First-principles data

Sc<sub>5</sub>Ni<sub>2</sub>Au in No. 140; r2SCAN; bulk resistivity times mean free path along the axis where the product is largest: 30.0 ×10⁻¹⁶ Ω m²; charge-current spin polarization P<sub>j</sub>: -3 %